{"formula": "tetragonal LaSiGeTaO8", "sg": "I-4m2, tetragonal", "xc": "r²SCAN", "remark": "doubtful: it includes the strain energy of another functional's geometry", "excess enthalpy over a mechanical mixture of I-4m2 LaSi2TaO8 and I-4m2 LaGe2TaO8 [meV atom⁻¹]": 14.52}